crystal; symmetry; method; lowest optical phonon frequency at Γ (imaginary shown as negative) [1/cm]
MgSi2O5; Cmcm, no. 63; SevenNet-l3i5 (machine-learned potential); 146.1
TiCu2Al; P4mm; MACE-MPA-0 (machine-learned potential); 153.6